Simulation summary

Ba1 Co1 O8 P2 in R-3 / r2SCAN+U / quadrupole coupling size (Co) 124 MHz / highest NQR line (Co) 26.5 MHz / field gradient Vzz (P) -1.43 ×10²¹ V/m² / field gradient's asymmetry (P) 0.00
La3Mg2Ag3In in Amm2 / r²SCAN / quadrupole coupling size (In) 90.2 MHz / highest NQR line (In) 15.0 MHz
SrCuScS3 in C2/m / r²SCAN / quadrupole coupling size (Cu) 11.3 MHz / highest NQR line (Cu) 6.04 MHz / field gradient Vzz (Sc) 1.01 ×10²¹ V/m² / field gradient's asymmetry (Sc) 0.99 / quadrupole coupling size (Sc) 5.35 MHz / highest NQR line (Sc) 1.03 MHz
Ca4 Mg1 Sr4 in I4/mmm / r²SCAN / quadrupole coupling size (Ca) 0.220 MHz / highest NQR line (Ca) 0.047 MHz / field gradient Vzz (Mg) -0.44 ×10²¹ V/m² / field gradient's asymmetry (Mg) 0.00 / quadrupole coupling size (Mg) 2.13 MHz / highest NQR line (Mg) 0.639 MHz
As2 Cu1 Sr1 in Cmcm / r²SCAN / quadrupole coupling size (Cu) 9.59 MHz / highest NQR line (Cu) 5.13 MHz
Bi1 Na1 O2 in P2/c / r²SCAN / quadrupole coupling size (Bi) 607 MHz / highest NQR line (Bi) 96.6 MHz
ScIrGaAl4 in P4/mmm / r²SCAN / quadrupole coupling size (Ga) 9.63 MHz / highest NQR line (Ga) 4.81 MHz / field gradient Vzz (Al) 4.65 ×10²¹ V/m² / field gradient's asymmetry (Al) 0.71 / quadrupole coupling size (Al) 16.5 MHz / highest NQR line (Al) 4.58 MHz
Ba1 O6 Sb1 Sr1 Y1 in F-43m / r²SCAN / quadrupole coupling size (O) 3.65 MHz / highest NQR line (O) 1.08 MHz
CuAl2Si2O7F2 in Pnma / r2SCAN+U / quadrupole coupling size (Al) 2.36 MHz / highest NQR line (Al) 0.672 MHz / field gradient Vzz (Si) 1.72 ×10²¹ V/m² / field gradient's asymmetry (Si) 0.19 / field gradient Vzz (F) 10.3 ×10²¹ V/m² / field gradient's asymmetry (F) 0.09
Ga1 La8 Zn2 in C2/m / r²SCAN / quadrupole coupling size (Ga) 7.12 MHz / highest NQR line (Ga) 3.56 MHz
Al3 La1 Zn2 in P6/mmm / r²SCAN / quadrupole coupling size (Zn) 10.8 MHz / highest NQR line (Zn) 3.25 MHz / field gradient Vzz (Al) -0.64 ×10²¹ V/m² / field gradient's asymmetry (Al) 0.61 / quadrupole coupling size (Al) 2.27 MHz / highest NQR line (Al) 0.639 MHz
Ni2HfGe in Cmcm / r²SCAN / quadrupole coupling size (Hf) 596 MHz / highest NQR line (Hf) 127 MHz / field gradient Vzz (Ge) 3.06 ×10²¹ V/m² / field gradient's asymmetry (Ge) 0.42 / quadrupole coupling size (Ge) 14.5 MHz / highest NQR line (Ge) 2.38 MHz
Cl6 K2 Mn1 V1 in P21/c / r2SCAN+U / quadrupole coupling size (Mn) 1.31 MHz / highest NQR line (Mn) 0.365 MHz / field gradient Vzz (V) 0.124 ×10²¹ V/m² / field gradient's asymmetry (V) 0.18 / quadrupole coupling size (V) 0.157 MHz / highest NQR line (V) 0.033 MHz
Z-phase CrNbN / r²SCAN / quadrupole coupling size (Nb) 43.4 MHz / highest NQR line (Nb) 7.23 MHz / field gradient Vzz (N) 1.12 ×10²¹ V/m² / field gradient's asymmetry (N) 0.00 / quadrupole coupling size (N) 0.556 MHz / highest NQR line (N) 0.417 MHz
Ag1 Cu1 H4 Rb2 in Fddd / r²SCAN / quadrupole coupling size (H) 0.027 MHz / highest NQR line (H) 0.026 MHz
BaLaN4 in C2 / r²SCAN / quadrupole coupling size (La) 47.0 MHz / highest NQR line (La) 10.0 MHz
Cl4 Na1 O1 Ta1 in C2 / r2SCAN+rVV10 / quadrupole coupling size (Ta) 4509 MHz / highest NQR line (Ta) 966 MHz / field gradient Vzz (O) -0.87 ×10²¹ V/m² / field gradient's asymmetry (O) 0.63 / quadrupole coupling size (O) 0.542 MHz / highest NQR line (O) 0.152 MHz
Ga1 Sb3 Ta2 in P-4m2 / r²SCAN / quadrupole coupling size (Ga) 41.0 MHz / highest NQR line (Ga) 20.5 MHz
K2 Ni1 O2 in I4/mmm / r2SCAN+U / quadrupole coupling size (Ni) 2.95 MHz / highest NQR line (Ni) 1.48 MHz / field gradient Vzz (O) -0.172 ×10²¹ V/m² / field gradient's asymmetry (O) 0.00 / quadrupole coupling size (O) 0.107 MHz / highest NQR line (O) 0.032 MHz
Dy2BiO2 in I4/mmm / r²SCAN / quadrupole coupling size (O) 0.631 MHz / highest NQR line (O) 0.189 MHz
Cs2CuNi3F12 in R-3m / r2SCAN+U / quadrupole coupling size (Ni) 8.06 MHz / highest NQR line (Ni) 4.03 MHz
Al1 Ba1 Ge1 in P63/mmc / r²SCAN / quadrupole coupling size (Ge) 3.79 MHz / highest NQR line (Ge) 0.632 MHz
Co2 La2 N1 P2 in C2/m / r²SCAN / quadrupole coupling size (Co) 23.3 MHz / highest NQR line (Co) 4.88 MHz / field gradient Vzz (P) 1.15 ×10²¹ V/m² / field gradient's asymmetry (P) 0.13 / field gradient Vzz (N) 2.04 ×10²¹ V/m² / field gradient's asymmetry (N) 0.28
O6 Pt1 Sc1 Ta1 in P42nm / r²SCAN / quadrupole coupling size (Ta) 963 MHz / highest NQR line (Ta) 185 MHz